Calculated properties

C14H16N2O5S in P-1 by HSE06 hybrid DFT → calculated minimum direct band gap 4.01 eV, calculated band gap with SOC 3.94 eV
BaTi(BO3)2 (barium titanium borate) in #148 by HSE06 hybrid DFT → calculated minimum direct band gap 4.21 eV
KNd2AgS4 in #63 by HSE06 hybrid DFT (remark: 4f levels left out) → calculated minimum direct band gap 2.22 eV, calculated band gap with SOC 2.08 eV
C9H6FNO3S in P-1 by HSE06 hybrid DFT → calculated minimum direct band gap 4.00 eV, calculated band gap with SOC 4.00 eV
LiNd2HO3 in #71 by HSE06 hybrid DFT (remark: 4f levels left out) → calculated minimum direct band gap 4.15 eV
SrMgZnN2 in #164 by HSE06 hybrid DFT → calculated minimum direct band gap 2.06 eV
ZnAs2 in I4122 by HSE06 hybrid DFT → calculated minimum direct band gap 1.49 eV, calculated band gap with SOC 1.06 eV [experiment: ZnAs2 (P21/c): band gap 0.92 eV]
Na2LiIrCl6 in R3 by r2SCAN meta-GGA → calculated minimum direct band gap 2.64 eV, calculated band gap with SOC 2.45 eV
Cs3Rb2NpF9 in P-3m1 by r2SCAN+U → calculated minimum direct band gap 2.96 eV, calculated band gap with SOC 2.82 eV
TlMgTiBr6 in Cc by HSE06 hybrid DFT → calculated minimum direct band gap 2.53 eV, calculated band gap with SOC 2.52 eV
C16H16ClNO4 in #9 by HSE06 hybrid DFT → calculated minimum direct band gap 3.97 eV, calculated band gap with SOC 3.97 eV
Li6NBr3 in #73 by HSE06 hybrid DFT → calculated minimum direct band gap 3.49 eV, calculated band gap with SOC 3.48 eV
CeScSe3 in #63 by HSE06 hybrid DFT → calculated minimum direct band gap 1.49 eV
CuNpSe2 in #14 by HSE06 hybrid DFT → calculated minimum direct band gap 1.28 eV
Mg4TiN4 in #2 by HSE06 hybrid DFT → calculated minimum direct band gap 2.90 eV, calculated band gap with SOC 2.78 eV
LiDy2CuO2Se2 in #115 by HSE06 hybrid DFT (remark: 4f levels left out) → calculated minimum direct band gap 2.94 eV
InSCl in #160 by HSE06+D3 → calculated minimum direct band gap 3.50 eV, calculated band gap with SOC 3.36 eV, density 4.25 g/cc, energy relative to competing phases 22 meV atom⁻¹
In3AlO6 in #148 by r2SCAN meta-GGA → calculated minimum direct band gap 2.51 eV
Cs2TlAl3F12 in #166 by HSE06 hybrid DFT → calculated minimum direct band gap 6.99 eV, calculated band gap with SOC 6.43 eV, calculated direct band gap with SOC 6.49 eV
RbBiF6 (rubidium hexafluorobismuthate) in #132 by r2SCAN meta-GGA → calculated minimum direct band gap 4.00 eV, calculated band gap with SOC 4.03 eV
CaGa2P2 in #194 by HSE06 hybrid DFT → calculated minimum direct band gap 1.65 eV
La2AgF8 in #12 by r2SCAN meta-GGA → calculated minimum direct band gap 1.43 eV
monoclinic aluminum niobate in #12 by HSE06 hybrid DFT → calculated minimum direct band gap 5.37 eV, calculated band gap with SOC 5.11 eV
Tl3Bi2PuTe6 in #12 by HSE06 hybrid DFT → calculated minimum direct band gap 1.21 eV